DFT results

1. a-Al0.35Ti0.35La0.3O1.68: r2SCAN+rVV10 (remark: a learned potential made the glass) gravimetric density 4.542 g/cm3, Young's modulus (Y) 100.899 GPa, mean coordination of the cations 5.626, average bond distance 2.121 Å, formation energy per atom (E_form) -3.452 eV atom⁻¹
2. TmHg5 [Cmmm]: r2SCAN meta-GGA volumetric mass density 13.93 g/cm3, E_hull (compound itself excluded from the hull) 19 meV/atom, N(EF) 0.39 per eV per atom
3. SrAcMgAsO6 [P4/nmm]: r2SCAN meta-GGA volumetric mass density 7.14 g/cm3, E_hull (compound itself excluded from the hull) -3 meV/atom, cohesive energy 5.49 eV atom⁻¹
4. double perovskite Sr2ZnIrO6 [P21/c]: r2SCAN meta-GGA volumetric mass density 7.08 g/cm3, E_hull (compound itself excluded from the hull) -29 meV/atom, cohesive energy 4.91 eV atom⁻¹
5. AuNO3 [Cmcm]: r2SCAN meta-GGA volumetric mass density 5.41 g/cm3, E_hull (compound itself excluded from the hull) 76 meV/atom, cohesive energy 3.43 eV atom⁻¹
6. GdNiZn [P-62m]: r2SCAN meta-GGA volumetric mass density 8.71 g/cm3, E_hull (compound itself excluded from the hull) 6 meV/atom, cohesive energy 3.76 eV atom⁻¹, N(EF) 0.69 per eV per atom
7. In3Ga4Sb7 [R3m]: r2SCAN meta-GGA volumetric mass density 5.543 g/cm3, avg. NN distance rNN 2.695 Å, length of lattice vector a 4.466 Å, c-axis length 76.77 Å, average Sb-site bond length (4 nearest neighbors) 2.739 Å
8. a-Al0.59Ti0.32Hf0.09O1.71: r2SCAN+rVV10 (remark: a learned potential made the glass) gravimetric density 4.053 g/cm3, Young's modulus (Y) 143.145 GPa, mean coordination of the cations 5.089, average bond distance 1.890 Å, formation energy per atom (E_form) -3.284 eV atom⁻¹
9. a-Si0.55Y0.38Al0.07O1.78: a learned potential specific mass 3.469 g/cm3, atomic number density 72.906 atoms/nm³, average cation CN 5.006
10. TaNb12In3 [Pmmm]: r2SCAN meta-GGA volumetric mass density 9.15 g/cm3
11. Ta3B2S3 [P3m1]: r2SCAN meta-GGA volumetric mass density 9.27 g/cm3, E_hull (compound itself excluded from the hull) 69 meV/atom, cohesive energy 6.64 eV atom⁻¹, N(EF) 0.20 per eV per atom
12. Al2B3 [R-3m]: r2SCAN meta-GGA volumetric mass density 3.09 g/cm3, E_hull (compound itself excluded from the hull) 40 meV/atom, cohesive energy 5.16 eV atom⁻¹, N(EF) 0.16 per eV per atom
13. Zr5C4 [I4/m]: DFT (PBEsol) volumetric mass density 6.55 g/cm3, E_hull (compound itself excluded from the hull) 30 meV/atom, N(EF) 0.25 per eV per atom
14. Sc6IrO12 [R-3]: r2SCAN meta-GGA volumetric mass density 5.06 g/cm3, E_hull (compound itself excluded from the hull) 3 meV/atom, cohesive energy 6.62 eV atom⁻¹
15. Sc2Cr2O7 [C2/m]: r2SCAN+U volumetric mass density 3.69 g/cm3, E_hull (compound itself excluded from the hull) 71 meV/atom
16. Li6CuCl8 [I4/mmm]: r2SCAN meta-GGA volumetric mass density 2.43 g/cm3